Calculated properties

HfZrV2As2 (I4mm) was studied in DFT-r2SCAN, where its bare Drude plasma energy equals 3.47 eV, its minimum Drude plasma frequency over polarization directions equals 3.07 eV, its energy of the lowest plasmon mode equals 19.66 eV, its α_s (opaque sample) equals 44 %, its light transmittance τ_v of a 10 nm layer equals 19 % and its hyperbolic window width equals 0.00 eV.
AgZn4Al (F-43m) was studied in DFT-r2SCAN, where its bare Drude plasma energy equals 6.66 eV, its energy of the lowest plasmon mode equals 13.12 eV, its Q_LSP (−ε′/ε″) at 633 nm equals 0.74, its α_s (opaque sample) equals 20 %, its light transmittance τ_v of a 10 nm layer equals 10 % and its average interband ε₂ between 800 and 2500 nm equals 82.
Within DFT-r2SCAN, Sr2Au2In (C2/c) is found to have a bare Drude plasma energy of 3.32 eV, a minimum Drude plasma frequency over polarization directions of 3.06 eV, an energy of the lowest plasmon mode of 8.78 eV, a Q_LSP (−ε′/ε″) at 633 nm of 0.98, an α_s (opaque sample) of 34 % and a light transmittance τ_v of a 10 nm layer of 40 %.
Within DFT-r2SCAN, CaCu2Ga2 (I4/mmm) is found to have a bare Drude plasma energy of 6.60 eV, a minimum Drude plasma frequency over polarization directions of 6.46 eV, an energy of the lowest plasmon mode of 13.42 eV, a Q_LSP (−ε′/ε″) at 633 nm of 0.81, an α_s (opaque sample) of 28 % and a light transmittance τ_v of a 10 nm layer of 35 %.